## Sr₂La₄Sn₃O₂ [#139]
r2SCAN results
sunlight absorbed by an opaque piece: 59 %
daylight through a 10 nm film: 34 %
width of hyperbolic range: 0.00 eV
mean interband ε2 from 800 to 2500 nm: 14

## fcc plutonium dihydride
r2SCAN results
sunlight absorbed by an opaque piece: 61 %
daylight through a 10 nm film: 53 %
mean interband ε2 from 800 to 2500 nm: 13